[HSE06 hybrid DFT] HfMoSi2C4 in P3m1, #156: volume of the conventional unit cell (8 atoms) = 98.29 Å³